triclinic C<sub>6</sub>H<sub>8</sub>N<sub>10</sub>O<sub>10</sub> (P-1, No. 2) was studied in HSE06+D3, where its conventional cell volume equals 343.0 Å³, its number of atoms in the cell equals 34 and its volume per atom equals 10.09 Å³.
Sn4PbMgSe6 (C2/m) was studied in r2SCAN meta-GGA, where its conventional cell volume equals 645.8 Å³ and its number of atoms in the cell equals 24.
Within DFT (PBEsol), cubic BiNi<sub>4</sub>Dy<sub>4</sub>Sb<sub>3</sub> (P-43m, No. 215) is found to have a conventional cell volume of 249.8 Å³ and a number of formula units Z of 1.
Within revTPSS, C40 VSi<sub>2</sub> (P6<sub>4</sub>22, No. 181) is found to have a conventional cell volume of 111.8 Å³ and a number of atoms in the cell of 9.
tetragonal Zn<sub>2</sub>Mg<sub>3</sub>Se<sub>5</sub> (I-4m2, No. 119) was studied in r2SCAN+D3(BJ), where its conventional cell volume equals 488.6 Å³, its number of formula units Z equals 2 and its volume per atom equals 24.43 Å³.
MnNbO4 (I41md) was studied in r2SCAN meta-GGA, where its conventional cell volume equals 267.1 Å³ and its number of formula units Z equals 4.
Within r2SCAN meta-GGA, trigonal ZnS (P3m1, No. 156) is found to have a conventional cell volume (Z = 10) of 391.0 Å³ and a volume per atom of 19.55 Å³.
Within r2SCAN+U, Be2FeAl3O8 (P21/m) is found to have a conventional cell volume of 237.4 Å³ and a number of formula units Z of 2.
tetragonal AuBGeS<sub>4</sub> (I-4, No. 82) was studied in PET-MAD-S 1.6 (machine-learned potential), where its conventional cell volume (Z = 2) equals 277.5 Å³ and its volume per atom equals 19.82 Å³.
Within r2SCAN+rVV10, orthorhombic AlSCl (Pmn2<sub>1</sub>, No. 31) is found to have a conventional cell volume of 140.5 Å³ and a number of formula units Z of 2.
Within MACE-MPA-0 (machine-learned potential), paraelectric LiNbO3 (R-3c) is found to have a conventional cell volume (hexagonal axes) of 335.0 Å³ and a number of formula units Z of 6.
Within AM05, cubic MoNb (Pm-3m, No. 221) is found to have a conventional cell volume (Z = 1) of 32.65 Å³ and a volume per atom of 16.32 Å³.